Compound & Space group & System & Theory & Remark & Result \\
\hline
Ca3WO6 & R-3 & C on O's site, site 18f at 0.03 0.19 0.4 & r²SCAN with HSE06 band edges & further charges may be stable & zero phonon line (hole capture at charge +1) 2.78 eV; relaxation energy (hole capture at charge +1) 1.29 eV; mean phonon energy (hole capture at charge +1) 68 meV; lower bound on the Huang Rhys factor (hole capture at charge +1) 19.0; emission peak if radiative (hole capture at charge +1) 1.49 eV \\
AlN & - & Y atom occupying an Al lattice site (YAl) & r²SCAN with HSE06 band edges & - & zero phonon line (electron capture at charge +1) 5.11 eV; relaxation energy (electron capture at charge +1) 0.66 eV; mean phonon energy (electron capture at charge +1) 73 meV; lower bound on the Huang Rhys factor (electron capture at charge +1) 9.1; classical barrier to nonradiative capture (electron capture at charge +1) 7.46 eV; emission peak if radiative (electron capture at charge +1) 4.45 eV \\
CoSb2-type RhP$_2$ & - & P vacancy (VP), atomic position 4e: 0.34, 0.62, 0.13 & r²SCAN with HSE06 band edges & further charges may be stable & zero phonon line (hole capture at charge 0) 0.44 eV; relaxation energy (hole capture at charge 0) 0.07 eV; emission peak if radiative (hole capture at charge 0) 0.37 eV; emission width at 300 K (hole capture at charge 0) 0.14 eV \\
monoclinic Cs$_2$Pd(N$_3$)$_4$ & P2$_1$/c, No. 14 & C atom occupying a N lattice site (CN), atomic position 4e: 0.29, 0.63, 0.39 & r²SCAN with HSE06 band edges & further charges may be stable & zero phonon line (hole capture at charge -1) 1.70 eV; relaxation energy (hole capture at charge -1) 0.64 eV; mean phonon energy (hole capture at charge -1) 50 meV; classical barrier to nonradiative capture (hole capture at charge -1) 0.43 eV; emission peak if radiative (hole capture at charge -1) 1.05 eV; emission width at 300 K (hole capture at charge -1) 0.49 eV \\
Sc2WO6 & P42/mnm & Cl on O's site, site 4f at 0.29 0.29 0 & r²SCAN with HSE06 band edges & further charges may be stable & zero phonon line (hole capture at charge 0) 3.20 eV; relaxation energy (hole capture at charge 0) 0.85 eV; mean phonon energy (hole capture at charge 0) 92 meV; lower bound on the Huang Rhys factor (hole capture at charge 0) 9.2; classical barrier to nonradiative capture (hole capture at charge 0) 1.64 eV; emission peak if radiative (hole capture at charge 0) 2.36 eV \\
monoclinic Sr$_2$Zr$_3$O$_8$ & C2/m, No. 12 & Ni atom occupying a Zr lattice site (NiZr), Wyckoff position 4h (0, 0.26, 0.5) & r²SCAN with HSE06 band edges & further charges may be stable & zero phonon line (electron capture at charge -1) 2.97 eV; relaxation energy (electron capture at charge -1) 1.37 eV; mean phonon energy (electron capture at charge -1) 61 meV; lower bound on the Huang Rhys factor (electron capture at charge -1) 22.4; classical barrier to nonradiative capture (electron capture at charge -1) 0.47 eV; emission peak if radiative (electron capture at charge -1) 1.60 eV \\
skippenite (Bi2TeSe2) & R-3m & interstitial Te & r²SCAN+rVV10 with HSE06 band edges & further charges may be stable & zero phonon line (hole capture at charge +3) 0.75 eV; relaxation energy (hole capture at charge +3) 0.46 eV; mean phonon energy (hole capture at charge +3) 10 meV; lower bound on the Huang Rhys factor (hole capture at charge +3) 47.4; classical barrier to nonradiative capture (hole capture at charge +3) 0.05 eV \\
Mg4TeSe2S & P-4m2 & F on Te's site & r²SCAN+rVV10 with HSE06 band edges & - & zero phonon line (hole capture at charge 0) 1.73 eV; relaxation energy (hole capture at charge 0) 1.21 eV; mean phonon energy (hole capture at charge 0) 24 meV; lower bound on the Huang Rhys factor (hole capture at charge 0) 50.0; classical barrier to nonradiative capture (hole capture at charge 0) 0.06 eV \\
tetragonal CuPN$_2$ & I-42d, No. 122 & Mn atom occupying a Cu lattice site (MnCu) & r²SCAN with HSE06 band edges & - & zero phonon line (hole capture at charge 0) 2.97 eV; relaxation energy (hole capture at charge 0) 0.51 eV; mean phonon energy (hole capture at charge 0) 76 meV; emission peak if radiative (hole capture at charge 0) 2.46 eV \\
orthorhombic ZnInGaO$_4$ & Cmcm, No. 63 & Mg atom occupying a Ga lattice site (MgGa) & r²SCAN with HSE06 band edges & further charges may be stable & zero phonon line (electron capture at charge 0) 1.47 eV; relaxation energy (electron capture at charge 0) 0.95 eV; mean phonon energy (electron capture at charge 0) 46 meV; lower bound on the Huang Rhys factor (electron capture at charge 0) 20.7; classical barrier to nonradiative capture (electron capture at charge 0) 0.07 eV \\
monoclinic ZrO$_2$ & P2$_1$/c, No. 14 & Ru interstitial (Ru$_{i}$) & DD-RSH-CAM & further charges may be stable & zero phonon line (hole capture at charge +1) 3.49 eV; relaxation energy (hole capture at charge +1) 1.57 eV; mean phonon energy (hole capture at charge +1) 45 meV; classical barrier to nonradiative capture (hole capture at charge +1) 0.58 eV; emission peak if radiative (hole capture at charge +1) 1.92 eV; emission width at 300 K (hole capture at charge +1) 0.75 eV \\
Ruddlesden–Popper NaNdTiO$_4$ & P4/nmm, No. 129 & O vacancy (VO), 2c position, (x, y, z) = (0.25, 0.25, 0.91) & r²SCAN with HSE06 band edges & The perfect crystal gains by a distortion that a defect or a carrier set off in another calculation, so it is probably unstable at 0 K, and these numbers are for the undistorted form & zero phonon line (hole capture at charge +1) 3.55 eV; relaxation energy (hole capture at charge +1) 1.43 eV; mean phonon energy (hole capture at charge +1) 48 meV; lower bound on the Huang Rhys factor (hole capture at charge +1) 29.7; classical barrier to nonradiative capture (hole capture at charge +1) 0.78 eV; emission peak if radiative (hole capture at charge +1) 2.12 eV \\
orthorhombic Sr$_2$ZnO$_3$ & Pnma, No. 62 & Zn vacancy (VZn) & r²SCAN with HSE06 band edges & further charges may be stable & zero phonon line (electron capture at charge -1) 2.86 eV; relaxation energy (electron capture at charge -1) 0.92 eV; mean phonon energy (electron capture at charge -1) 41 meV; lower bound on the Huang Rhys factor (electron capture at charge -1) 22.6; classical barrier to nonradiative capture (electron capture at charge -1) 1.02 eV; emission peak if radiative (electron capture at charge -1) 1.94 eV \\
monoclinic Mg$_2$TeSe & Cm, No. 8 & Te self-interstitial (Te$_{i}$) & r²SCAN+rVV10 with HSE06 band edges & - & zero phonon line (electron capture at charge +2) 2.11 eV; relaxation energy (electron capture at charge +2) 0.86 eV; emission peak if radiative (electron capture at charge +2) 1.25 eV; emission width at 300 K (electron capture at charge +2) 0.50 eV \\
trigonal InGeS$_3$ & P-31m, No. 162 & Ge vacancy (VGe) & r²SCAN+rVV10 with HSE06 band edges & further charges may be stable & zero phonon line (electron capture at charge +1) 1.13 eV; relaxation energy (electron capture at charge +1) 0.70 eV; mean phonon energy (electron capture at charge +1) 27 meV; classical barrier to nonradiative capture (electron capture at charge +1) 0.07 eV \\
Mg3TeSe2 & Cc & Sm on Mg's site, site 4a at 0.03 0.24 0.5 & r²SCAN+rVV10 with HSE06 band edges & further charges may be stable & zero phonon line (hole capture at charge 0) 2.66 eV; relaxation energy (hole capture at charge 0) 0.35 eV; mean phonon energy (hole capture at charge 0) 26 meV; lower bound on the Huang Rhys factor (hole capture at charge 0) 13.3; classical barrier to nonradiative capture (hole capture at charge 0) 3.85 eV; emission peak if radiative (hole capture at charge 0) 2.31 eV \\
monoclinic CsOH·3H$_2$O & P2$_1$/c, No. 14 & K atom occupying a Cs lattice site (KCs) & r²SCAN+rVV10 with HSE06 band edges & - & zero phonon line (electron capture at charge +1) 4.61 eV; relaxation energy (electron capture at charge +1) 2.12 eV; mean phonon energy (electron capture at charge +1) 137 meV; classical barrier to nonradiative capture (electron capture at charge +1) 0.73 eV; emission peak if radiative (electron capture at charge +1) 2.49 eV; emission width at 300 K (electron capture at charge +1) 1.28 eV \\
heidornite (Na$_2$Ca$_3$B$_5$O$_8$(SO$_4$)$_2$(OH)$_2$Cl) & - & Ca vacancy (VCa), atomic position 4e: 0, 0.39, 0.25 & r²SCAN with HSE06 band edges & - & zero phonon line (electron capture at charge -1) 4.88 eV; relaxation energy (electron capture at charge -1) 1.81 eV; mean phonon energy (electron capture at charge -1) 105 meV; lower bound on the Huang Rhys factor (electron capture at charge -1) 17.1; classical barrier to nonradiative capture (electron capture at charge -1) 1.31 eV; emission peak if radiative (electron capture at charge -1) 3.08 eV \\
cubic C & Fd-3m, No. 227 & substitutional Ga (GaC) & r²SCAN with HSE06 band edges & further charges may be stable & zero phonon line (electron capture at charge 0) 3.99 eV; mean phonon energy (electron capture at charge 0) 140 meV \\
alpha-MgSO$_4$ & - & O self-interstitial (O$_{i}$) & r²SCAN with HSE06 band edges & - & zero phonon line (hole capture at charge -2) 4.02 eV; relaxation energy (hole capture at charge -2) 1.61 eV; emission peak if radiative (hole capture at charge -2) 2.41 eV; emission width at 300 K (hole capture at charge -2) 0.80 eV \\
monoclinic Sr$_2$Hf$_3$O$_8$ & C2/m, No. 12 & O vacancy (VO), 4i site at (0.4, 0, 0.54) & r²SCAN with HSE06 band edges & further charges may be stable & zero phonon line (hole capture at charge +1) 3.32 eV; relaxation energy (hole capture at charge +1) 1.18 eV; mean phonon energy (hole capture at charge +1) 45 meV; lower bound on the Huang Rhys factor (hole capture at charge +1) 25.8; classical barrier to nonradiative capture (hole capture at charge +1) 0.97 eV; emission peak if radiative (hole capture at charge +1) 2.14 eV \\
rhombohedral BaHf(BO$_3$)$_2$ & R-3c, No. 167 & Hf on the Ba site (HfBa) & r²SCAN with HSE06 band edges & - & zero phonon line (hole capture at charge +1) 4.10 eV; relaxation energy (hole capture at charge +1) 1.29 eV; mean phonon energy (hole capture at charge +1) 71 meV; lower bound on the Huang Rhys factor (hole capture at charge +1) 18.1; classical barrier to nonradiative capture (hole capture at charge +1) 1.54 eV; emission peak if radiative (hole capture at charge +1) 2.81 eV \\
monoclinic BaAgScSe$_3$ & P2$_1$/m, No. 11 & H interstitial (H$_{i}$) & r²SCAN+rVV10 with HSE06 band edges & - & zero phonon line (electron capture at charge 0) 0.85 eV; relaxation energy (electron capture at charge 0) 0.32 eV; mean phonon energy (electron capture at charge 0) 45 meV; lower bound on the Huang Rhys factor (electron capture at charge 0) 7.0; classical barrier to nonradiative capture (electron capture at charge 0) 0.22 eV; emission peak if radiative (electron capture at charge 0) 0.53 eV \\
monoclinic BiMgVO$_5$ & P2$_1$/c, No. 14 & Cr atom occupying a Mg lattice site (Cr$_{Mg}$) & r²SCAN with HSE06 band edges & further charges may be stable & zero phonon line (electron capture at charge +2) 3.41 eV; relaxation energy (electron capture at charge +2) 0.79 eV; mean phonon energy (electron capture at charge +2) 81 meV; lower bound on the Huang Rhys factor (electron capture at charge +2) 9.7; emission peak if radiative (electron capture at charge +2) 2.62 eV \\
cubic Cd$_3$ZnTe$_4$ & P-43m, No. 215 & F atom occupying a Te lattice site (FTe) & r²SCAN+rVV10 with HSE06 band edges & - & zero phonon line (electron capture at charge 0) 1.03 eV; mean phonon energy (electron capture at charge 0) 15 meV; classical barrier to nonradiative capture (electron capture at charge 0) 0.05 eV \\
cubic Sc2O3 & Ia-3 & interstitial O & HSE & - & zero phonon line (electron capture at charge +1) 4.81 eV; relaxation energy (electron capture at charge +1) 1.41 eV; mean phonon energy (electron capture at charge +1) 92 meV; lower bound on the Huang Rhys factor (electron capture at charge +1) 15.3; classical barrier to nonradiative capture (electron capture at charge +1) 2.06 eV; emission peak if radiative (electron capture at charge +1) 3.41 eV \\
monoclinic Ca$_4$Ta$_2$O$_9$ & P2$_1$/c, No. 14 & N atom occupying an O lattice site (NO), atomic position 4e: 0.48, 0.21, 0.22 & r²SCAN with HSE06 band edges & further charges may be stable & zero phonon line (electron capture at charge 0) 3.37 eV; relaxation energy (electron capture at charge 0) 1.39 eV; mean phonon energy (electron capture at charge 0) 55 meV; lower bound on the Huang Rhys factor (electron capture at charge 0) 25.2; emission peak if radiative (electron capture at charge 0) 1.98 eV \\
trigonal Mg$_2$Al$_2$S$_5$ & P-3m1, No. 164 & Be atom occupying an Al lattice site (BeAl) & r²SCAN+rVV10 with HSE06 band edges & further charges may be stable & zero phonon line (electron capture at charge 0) 2.19 eV; relaxation energy (electron capture at charge 0) 0.63 eV; mean phonon energy (electron capture at charge 0) 43 meV; lower bound on the Huang Rhys factor (electron capture at charge 0) 14.5; classical barrier to nonradiative capture (electron capture at charge 0) 0.97 eV; emission peak if radiative (electron capture at charge 0) 1.56 eV \\
Ag3NSeO3 & R3c & C on N's site & r²SCAN with HSE06 band edges & - & zero phonon line (hole capture at charge -1) 1.25 eV; relaxation energy (hole capture at charge -1) 0.26 eV; mean phonon energy (hole capture at charge -1) 48 meV; lower bound on the Huang Rhys factor (hole capture at charge -1) 5.5 \\
monoclinic Ti(SeO$_3$)$_2$ & P2$_1$/c, No. 14 & Nb atom occupying a Ti lattice site (NbTi) & r²SCAN with HSE06 band edges & further charges may be stable & zero phonon line (hole capture at charge 0) 3.34 eV; relaxation energy (hole capture at charge 0) 0.76 eV; mean phonon energy (hole capture at charge 0) 91 meV; lower bound on the Huang Rhys factor (hole capture at charge 0) 8.4; emission peak if radiative (hole capture at charge 0) 2.58 eV \\
hexagonal La$_3$MgAlS$_7$ & P6$_3$, No. 173 & Al vacancy (VAl) & r²SCAN with HSE06 band edges & further charges may be stable & zero phonon line (electron capture at charge +1) 1.79 eV; relaxation energy (electron capture at charge +1) 1.43 eV; mean phonon energy (electron capture at charge +1) 19 meV; lower bound on the Huang Rhys factor (electron capture at charge +1) 76.2; classical barrier to nonradiative capture (electron capture at charge +1) 0.02 eV \\
monoclinic KBaYSi$_2$O$_7$ & P2$_1$/c, No. 14 & Ba on the K site (BaK) & r²SCAN with HSE06 band edges & further charges may be stable & zero phonon line (hole capture at charge 0) 5.69 eV; relaxation energy (hole capture at charge 0) 0.89 eV; mean phonon energy (hole capture at charge 0) 50 meV; lower bound on the Huang Rhys factor (hole capture at charge 0) 17.9; classical barrier to nonradiative capture (hole capture at charge 0) 6.46 eV; emission peak if radiative (hole capture at charge 0) 4.80 eV \\